First-principles data

According to r2SCAN0, Cd2Hg2ZnSe5 (R3m, no. 160) has a unit-cell volume (hexagonal axes) of 823.5 Å³ and a number of atoms in the cell of 30.
According to PET-OMAD-S+D3(BJ) (machine-learned potential), wurtzite gallium monoarsenide (P6_3mc, no. 186) has a unit-cell volume of 87.91 Å³ and a number of atoms in the cell of 4.
At the PBE+D3 level, P3N3Br10 (Cm, no. 8) shows a unit-cell volume (Z = 2) of 992.0 Å³.
At the DFT-r2SCAN level, Mn3CrSe6 (R-3, no. 148) shows a unit-cell volume (hexagonal axes) of 632.4 Å³ and a number of formula units Z of 3.
According to DFT-r2SCAN, NbNiOs (Amm2) has a unit-cell volume (Z = 8) of 344.2 Å³ and a volume per atom of 14.34 Å³.
According to DFT-r2SCAN, half-Heusler YAuPb has a unit-cell volume of 313.9 Å³ and a number of atoms in the cell of 12.
According to PET-OMat-S (machine-learned potential), MnCoNi6 (P4/mmm, no. 123) has a unit-cell volume of 88.58 Å³ and a number of atoms in the cell of 8.
At the DFT-r2SCAN level, 2H-AuAlO2 shows a unit-cell volume (8 atoms) of 89.04 Å³.